Calculated properties

Q: What does GGA-PBEsol give for ordered LaSb0.8As0.2 (space group No. 71)?
A: The formation energy is -1.30 eV/atom.

Task: estimate the r²SCAN result for Ba3Pt2Cu (space group No. 62).
Answer: formation energy -0.62 eV/atom